## Sr4InSi (strontium indium silicide) (space group C2/c)
r2SCAN meta-GGA results
⟨V_Bader⟩(Sr): 26.3 Å3
⟨V_Bader⟩(In): 80.9 Å3
⟨V_Bader⟩(Si): 44.0 Å3